Simulation summary

Formula  Symmetry  Case  Theory  Calculated band gap bowing parameter [eV]
Bi2Te1.467Se1.533  #166  disordered solid solution  HSE06  0.42
Bi0.429Sb3.571GeTe7  P-3m1  random alloy  HSE06  -0.11